Calculated properties

According to PBE+D3(BJ), trigonal ZnSiN2 (P3m1, #156) (biaxially strained by -1% in the (0001) plane) has a direction-averaged hole mass m_h (harmonic mean) of 0.729 m₀, a strain energy of 2.622 meV/atom and a mean biaxial stress (tension positive) of -4.028 GPa.